compound	symmetry	method	result
AlGe	Pbca	r2SCAN	volume of the unit cell (Z = 8) 323.0 Å³
La3Si5	Cmcm	r2SCAN	volume of the unit cell (32 atoms) 724.5 Å³
ZrSiO	P4/nmm	PBEsol	volume of the unit cell 78.09 Å³; number of atoms in the cell 6; volume per atom 13.01 Å³
Ge2Sb2S5	Cm	r2SCAN	volume of the unit cell (Z = 2) 432.1 Å³
D024 TiPt3	P63/mmc	PET-OMAD-S (machine-learned potential)	volume of the unit cell (Z = 4) 236.7 Å³; volume per atom 14.79 Å³
BaPo	Fm-3m	optPBE-vdW	volume of the unit cell (Z = 4) 375.1 Å³
K2HgSnSe4	I-42m	HSE06	volume of the unit cell 473.6 Å³; number of formula units Z 2
RuPtPdNi	Pmmm	LDA	volume of the unit cell (4 atoms) 52.37 Å³; volume per atom 13.09 Å³